DFT results

According to HSE06 + SOC, electrons in Sc₂S₃ in C2/m, #12 has a Seebeck coefficient S at T = 300 K and doping concentration 1e+18 cm⁻³ of -493 μV/K, a Seebeck coefficient S at T = 300 K and doping concentration 1e+19 cm⁻³ of -302 μV/K, a Seebeck coefficient S at T = 300 K and doping concentration 1e+20 cm⁻³ of -139 μV/K and a Seebeck coefficient S at T = 300 K and doping concentration 1e+21 cm⁻³ of -33 μV/K.
According to DFT-HSE06, GaAlInB₂N₅ in Cm, #8 ((001) in-plane biaxial strain of -2.4%) has a calculated lowest direct band-gap energy E_dir of 3.280 eV.
According to DFT-r2SCAN, Dy₃Au₃Sb₄ in I-43d, #220 (absolute temperature 600 K) has a median mean free path (MFP) of heat-conducting phonons of 18 nm, a median speed of heat-carrying phonons of 1.8 km/s and a thermal-conductivity-weighted median phonon lifetime of 11 ps.
At the DFT-r2SCAN level, CsLiMo₃O₁₀ in Pnma, #62 shows an electron effective mass for density of states calculations of 9.3 m0, a Nc at 300 K of 7.1e+20 cm⁻³, an energy of the next conduction band above the lowest one of 0.00 eV, a valence-band hole effective mass of 6.3 m0, a hole density-of-states effective mass of 7.0 m0 and an effective valence band density of states (300 K) of 4.6e+20 cm⁻³.
At the DFT-HSE06 level, a Ba₅Ta₄O₁₅(01-11) slab in P-3m1, #164 (BaO termination above Ba, from the bulk band edges) shows a valence band maximum below the vacuum level of 4.93 eV.
At the r2SCAN+U+rVV10 level, Mn(AsF₆)₂ in P-1, #2 shows a mean phonon frequency ⟨ω⟩ for Mn atoms of 191 cm^-1, a mean phonon frequency ⟨ω⟩ for As atoms of 346 cm^-1 and a mean phonon frequency ⟨ω⟩ for F atoms of 354 cm^-1.
According to DFT-r2SCAN, Sr2LaTaO6 in P21/c has a conduction-band Fröhlich electron–phonon coupling constant of 3.02, an electron polaron binding energy of 207 meV, a polaron-renormalized electron effective mass of 1.7 m0 and an effective longitudinal optical phonon frequency of 66 meV.
At the DFT-r2SCAN level, Nb₄AgAu₅ in P4/mmm, #123 shows a Nb 4d projected DOS at the Fermi level (states/eV per Nb atom) of 1.03, an Ag 4d projected DOS at the Fermi level (states/eV per Ag atom) of 0.044 and an Au 5d projected DOS at the Fermi level (states/eV per Au atom) of 0.16.
At the GFN1-xTB (tight binding) level, Ag₂TeI₄ in I4/m, #87 shows a volume of 35.3 A^3/atom.
According to r2SCAN + SOC, holes in MgGa₂SnN₄ in I-42m, #121 has a Seebeck coefficient S at T = 300 K and doping concentration 1e+18 cm⁻³ of 649 μV/K, a Seebeck coefficient S at T = 300 K and doping concentration 1e+19 cm⁻³ of 451 μV/K, a Seebeck coefficient S at T = 300 K and doping concentration 1e+20 cm⁻³ of 261 μV/K and a Seebeck coefficient S at T = 300 K and doping concentration 1e+21 cm⁻³ of 102 μV/K.
At the DFT-HSE06 level, Nb substituting for Ti in ordered Zr₀.₅Ti₀.₅O₂ in P2/c, #13 (remark: further charges may be stable) shows an ε(+/0) − Ev of 3.85 eV and an Ec − ε(+/0) of 0.89 eV.
According to r2SCAN+U, Cs₄FeO₄ in P2₁/c, #14 has a mean Cs Bader volume of 33.9 Å^3, a mean Fe Bader volume of 9.3 Å^3 and a mean O Bader volume of 17.8 Å^3.
At the r2SCAN+rVV10 level, R-3m KLuS2(10-14) on I-42d CuInSe2(110) shows a work of separation per unit area of 0.533 J m-2, a shortest interatomic distance across the interface of 2.30 Å and an interface dipole of -1.49 eV.
According to DFT-r2SCAN, a calcite-type TiBO₃(10-17) slab (remark: may be polar) has a surface energy σ of 1.27 J m-2.
According to DFT-r2SCAN, Ca₂GaGeN in P2₁/m, #11 (remark: without LO-TO splitting) has a maximum zone-center phonon frequency (no LO-TO splitting) of 661 cm^-1.
According to DFT-r2SCAN, SnGe₄C in I-4m2, #119 (2 GPa) has a unit-cell parameter a of 3.813 Å, a cell length c of 16.61 Å, a density ρ of 5.794 g/cc, an average nearest-neighbor distance of 2.304 Å, a d_min(Sn–first shell) of 2.539 Å and a maximum distance from Sn to its first-shell neighbors of 2.539 Å.
According to r2SCAN+rVV10, Mg(SH)I in P6₃mc, #186 has a minimum hydrogen–sulfur bond distance d_min of 1.35 Å, a minimum magnesium–sulfur bond distance d_min of 2.57 Å and a minimum magnesium–iodine bond distance d_min of 2.98 Å.
According to r2SCAN+rVV10, Mg2Ga2Se3S2 in P-3m1 has a 1D u_rms(Mg) at 0 K of 0.061 Å, a 1D u_rms(Ga) at 0 K of 0.044 Å, a 1D u_rms(Se) at 0 K of 0.043 Å and a 1D u_rms(S) at 0 K of 0.053 Å.
At the r2SCAN+U level, TmCrTeO₆ in P-31c, #163 shows a Weiss temperature neglecting the 4f magnetic moments of -32 K.
According to DFT (LDA), PtC in R-3m, #166 (remark: doubtful: it includes the strain energy of another functional's geometry) has a formation energy per atom of 1.10 eV/atom.
At the r2SCAN+U and HSE06 level, Ba₂Nd₂Fe₄O₁₁ in Cmmm, #65 shows an electronic contribution to the dielectric constant of 5.11, an ionic contribution to the dielectric constant of 23.5, an index of refraction of 2.26, a linear birefringence of 0.047, a sub-bandgap reflectance of 0.150 and an electronic polarisability of 33.6 Å³ per formula unit.
According to DFT-HSE06, interstitial H in ZnTaO3F in P-1 has an ε(+/−) − Ev of 4.50 eV and an Ec − ε(+/−) of 1.47 eV.
At the WC level, Sr₂PtCu₃ in R-3m, #166 shows a calculated VBM–CBM gap of 0.00 eV.
At the DFT-r2SCAN level, W3Ba on amorphous HfO2 (remark: a learned potential made the glass; this method failed a lab check: effective work function on HfO₂) shows an EWF of 3.216 eV.
At the r2SCAN+rVV10 level, Re(0001) deposited on TiO2-terminated SrTiO₃(001) (remark: this method failed a lab check: a work of adhesion's change between two substrates) shows an interface separation energy of 1.76 J m-2, a min(W_sep, 2γ_metal) of 1.76 J m-2 and a contact angle θ of 117 degrees.
According to DFT-r2SCAN, a Ga₂Si₂O₇(100) slab in P2₁/c, #14 (O termination above Ga, O and Si) has a surface energy σ of 0.81 J m-2.
At the r2SCAN+U shifted to the HSE06 gap level, SrMgCo(PO₄)₂ in P-1, #2 shows a lowest photon energy with direct absorption coefficient α_dir ≥ 1 μm⁻¹ of 4.89 eV, a calculated energy difference ΔE (absorption onset minus band gap) of 0.06 eV, a lowest photon energy with direct absorption coefficient α_dir ≥ 10 μm⁻¹ of 7.30 eV, an α_dir(589 nm) of 0.00 per μm and an ideal solar cell efficiency for a 0.5 μm thick absorber with direct absorption only of 0.0 %.
According to r2SCAN+U+rVV10, Ni(NH3)6(I3)2 in C2/c has a minimum nitrogen–hydrogen bond distance d_min of 1.02 Å, a minimum nickel–nitrogen bond distance d_min of 2.13 Å, a minimum hydrogen–iodine bond distance d_min of 2.80 Å and an I–I nearest-neighbor distance of 2.94 Å.
At the DFT-HSE06 level, Cs₃CePu₂S₆ in C2/m, #12 shows a calculated smallest direct gap of 2.63 eV.
At the r2SCAN with HSE06 band edges level, GdSi on Si(001), with segregated Ba (remark: this method failed its lab check; 4f levels left out) shows an electron Schottky barrier of 0.29 eV and a hole Schottky barrier of 0.83 eV.
According to r2SCAN+U+rVV10, C₄H₁₄N₂O₁₀S₂V in P-1, #2 has a formation energy per atom of -0.91 eV/atom.
At the r2SCAN with HSE06 band edges level, Ca vacancy in anhydrite (CaSO4) in Cmcm (in the growth that favours it most) (remark: further charges may be stable) shows a defect formation energy at mid-gap of -1.13 eV.